DFT results

[optB88-vdW] TaIrGe in P-6m2: formation energy = -0.4 eV/atom
[PBEsol+D3(BJ)] GaInAsBi in P3m1 (remark: doubtful: it includes the strain energy of another functional's geometry): formation energy = 0.0 eV/atom
[rev-vdW-DF2] InGa5ScSb7 in R3m (remark: doubtful: it includes the strain energy of another functional's geometry): formation energy = -0.1 eV/atom
[r2SCAN+U] KMnF3 in Pnma: formation energy = -3.0 eV/atom
[r²SCAN] LaYNi2P2 in P-3m1: formation energy = -1.3 eV/atom
[r²SCAN] AgBiS2 in R-3m: formation energy = -0.3 eV/atom [measured: AgBiS2 (phase not stated): formation enthalpy = -118.6 kJ/mol (298 K, EMF)]
[r²SCAN] TaPdCu in P-6m2: formation energy = -0.2 eV/atom
[GGA-PBEsol] Mg2PtAl in P6_3/mmc: formation energy = -0.7 eV/atom
[r2SCANh] Cu16B16PoSe16S15 in P1: formation energy = -0.3 eV/atom
[r²SCAN] Ba2NiPtS6 in P3m1 (remark: doubtful: it includes the strain energy of another functional's geometry): formation energy = -1.1 eV/atom
[r2SCAN+U] K3WF8 in Cmc2_1: formation energy = -3.0 eV/atom
[r2SCAN+rVV10] Tl(H2)(SeH) in P2_1/c: formation energy = -0.1 eV/atom